DFT results

crystal & symmetry & case & theory & remark & result \\
\hline
Na2H4ScO4Cl & P4/nmm & - & GGA-PBEsol & doubtful & reciprocal of the direction-averaged inverse hole effective mass 4.358 m0 \\
Ga3Ag5 & Immm & - & r²SCAN & - & absorptive part of the interband relative permittivity at 0.5 eV 90; absorptive part of the interband relative permittivity at 0.75 eV 68; absorptive part of the interband relative permittivity at 1 eV 59; absorptive part of the interband relative permittivity at 1.25 eV 33; absorptive part of the interband relative permittivity at 1.5 eV 27; absorptive part of the interband relative permittivity at 2 eV 17 \\
GdPdZn & P-62m & (10-10) surface, ending in Zn over Pd and, on the other side, ending in GdPdZn over Zn & r²SCAN & - & average surface energy of the two slab faces 1.26 J/m2; directionally averaged mean tensile surface stress f 0.4 N/m \\
Mn2CaSb2 & P-3m1 & - & r2SCAN+rVV10 & - & √⟨u_c²⟩ of Ca at 298 K 0.108 angstrom; Ca RMS displacement ⊥ c at 298 K 0.111 angstrom; √⟨u_c²⟩ of Mn at 298 K 0.105 angstrom; Mn RMS displacement ⊥ c at 298 K 0.110 angstrom; √⟨u_c²⟩ of Sb at 298 K 0.097 angstrom; Sb RMS displacement ⊥ c at 298 K 0.099 angstrom \\